Simulation summary

Formula & Space group & Case & experiment & Method & Remark & Result \\
\hline
CoFeCaP$_{2}$ & I-4m2 & - & - & r2SCAN meta-GGA & doubtful: it relaxed to a cell whose proportions differ from the given one's by over 8% & average DOS within approximately ±0.2 eV of the Fermi level 0.392 states/eV per atom; Voigt–Reuss–Hill shear modulus 63.26 GPa; VRH-averaged elastic modulus E 154.1 GPa; elastic tensor component C$_{11}$ 272.4 GPa; elastic tensor component C$_{12}$ 79.17 GPa; elastic tensor component C$_{13}$ 57.42 GPa \\
Al$_{4}$Ni$_{3}$Pt(100) & I4/mmm & film 6.2 angstroms in thickness & - & BEEF-vdW & doubtful & average DOS within approximately ±0.2 eV of the Fermi level 0.447 states/eV per atom \\
Sn$_{4}$Ir$_{4}$MgLi & Pmm2 & (001) biaxial strain, ε$_{∥}$ = +1.5%, ε$_{⊥}$ = 0 & - & mTASK & - & average DOS within approximately ±0.2 eV of the Fermi level 0.371 states/eV per atom \\
Al$_{4}$Pt$_{2}$Mn & R-3m & - & - & BEEF-vdW & - & average DOS within approximately ±0.2 eV of the Fermi level 0.670 states/eV per atom; spin polarisation of the electronic states near the Fermi level -74.87 %; highest spin magnetic moment among all atomic sites 2.081 μB \\
Ca2PdAu3Al2 & P3m1 & - & - & r2SCAN meta-GGA & - & average DOS within approximately ±0.2 eV of the Fermi level 0.449 states/eV per atom; Voigt–Reuss–Hill shear modulus 28.81 GPa; VRH-averaged elastic modulus E 74.47 GPa; elastic tensor component C$_{11}$ 132.0 GPa; elastic tensor component C$_{12}$ 73.43 GPa; elastic tensor component C$_{13}$ 39.23 GPa \\
NbHfS$_{2}$Te$_{2}$ & P3m1 & - & - & r2SCAN meta-GGA & - & average DOS within approximately ±0.2 eV of the Fermi level 0.567 states/eV per atom \\
AgYSi & P-6m2 & - & - & OFR2 & - & average DOS within approximately ±0.2 eV of the Fermi level 0.477 states/eV per atom; average Fermi velocity 5.748 10⁵ m/s \\
RuY$_{2}$Si & P4/mmm & - & - & DFT-LDA & - & average DOS within approximately ±0.2 eV of the Fermi level 0.430 states/eV per atom; average Fermi velocity 5.497 10⁵ m/s \\
Ag$_{4}$Pd$_{5}$Mg & P4/mmm & - & - & HISS & - & average DOS within approximately ±0.2 eV of the Fermi level 0.168 states/eV per atom \\
MoWY$_{2}$Si$_{2}$C & Cm & ε_[001] = +2%, uniaxial & - & SOGGA11 & - & average DOS within approximately ±0.2 eV of the Fermi level 0.279 states/eV per atom; strain energy 3.210 meV per atom; uniaxial stress (tension positive) 3.025 GPa \\
CuIr$_{5}$ & P4/mmm & - & - & EV93 & - & average DOS within approximately ±0.2 eV of the Fermi level 0.963 states/eV per atom \\
Ni & R-3m & - & Ni (Fm-3m): Young's modulus 210 GPa (approximate); Ni (fcc, Fm-3m): shear modulus 76 GPa & r2SCAN meta-GGA & - & average DOS within approximately ±0.2 eV of the Fermi level 1.067 states/eV per atom; average Fermi velocity 3.069 10⁵ m/s; spin polarisation of the electronic states near the Fermi level -72.97 %; Voigt–Reuss–Hill shear modulus 104.1 GPa; VRH-averaged elastic modulus E 268.8 GPa; elastic tensor component C$_{11}$ 380.4 GPa \\
Nb$_{2}$Ti$_{2}$Si$_{3}$ & R-3m & - & - & GGA-PBEsol & - & average DOS within approximately ±0.2 eV of the Fermi level 0.472 states/eV per atom \\
Mg$_{5}$Au & P-62m & - & - & HISS+SOC & - & average DOS within approximately ±0.2 eV of the Fermi level 0.209 states/eV per atom \\
InCu$_{2}$Mg$_{4}$ & R-3m & - & - & HSEsol & doubtful: the k-mesh, or the interpolation on it, may be too coarse & average DOS within approximately ±0.2 eV of the Fermi level 0.303 states/eV per atom \\
Cr$_{5}$V$_{3}$ & Cmmm & - & - & GGA-PBEsol & - & average DOS within approximately ±0.2 eV of the Fermi level 0.585 states/eV per atom \\
Al$_{3}$AgTi & P3m1 & pressurized to 5 GPa & - & LAK & - & average DOS within approximately ±0.2 eV of the Fermi level 0.541 states/eV per atom \\
ZrY$_{2}$O$_{2}$ & I4/mmm & - & - & r2SCAN meta-GGA & - & average DOS within approximately ±0.2 eV of the Fermi level 0.832 states/eV per atom; Voigt–Reuss–Hill shear modulus 32.93 GPa; VRH-averaged elastic modulus E 83.88 GPa; elastic tensor component C$_{11}$ 122.9 GPa; elastic tensor component C$_{12}$ 62.19 GPa; elastic tensor component C$_{13}$ 32.15 GPa \\
Cu$_{2}$RhSc$_{3}$ & - & film with its surfaces parallel to the (10-10) planes, parent-cubic {211} orientation, thickness of about 8 Å, with replacement of the outermost copper by silver & - & r2SCAN meta-GGA & - & average DOS within approximately ±0.2 eV of the Fermi level 0.761 states/eV per atom \\
NiAs-type TiS & - & [11-20]–[1-100] shear strain: +4.5% & - & HSE06 hybrid DFT & - & average DOS within approximately ±0.2 eV of the Fermi level 0.293 states/eV per atom; average Fermi velocity 3.475 10⁵ m/s; strain energy 4.005 meV per atom; stress in shear 2.738 GPa \\
Cu$_{2}$YMg & P4/mmm & at the lattice parameters of MgScCu$_{2}$ & - & HSE03 & - & average DOS within approximately ±0.2 eV of the Fermi level 0.476 states/eV per atom; average Fermi velocity 5.782 10⁵ m/s \\
TaZr$_{4}$C$_{5}$ & I4/m & - & - & BEEF-vdW & - & average DOS within approximately ±0.2 eV of the Fermi level 0.203 states/eV per atom \\
TiWS$_{2}$Se$_{2}$ & P3m1 & at the lattice parameters of WZrS$_{2}$Se$_{2}$ & - & LAK & - & average DOS within approximately ±0.2 eV of the Fermi level 0.411 states/eV per atom \\
InPd$_{7}$ & - & film with its surfaces parallel to the (100) planes, film thickness ~8 Å & - & HSE06 hybrid DFT & - & average DOS within approximately ±0.2 eV of the Fermi level 0.677 states/eV per atom \\